Computed values

As2 Ba1 O6 (C2/c, #15) was studied in r2SCAN meta-GGA, where its S_vib(50 K) equals 16.2 J/(mol K), its S_vib(100 K) equals 51.3 J/(mol K), its S_vib(200 K) equals 118.8 J/(mol K), its S_vib(298 K) equals 177.3 J/(mol K), its S_vib(600 K) equals 306.0 J/(mol K) and its S_vib(1000 K) equals 414.0 J/(mol K).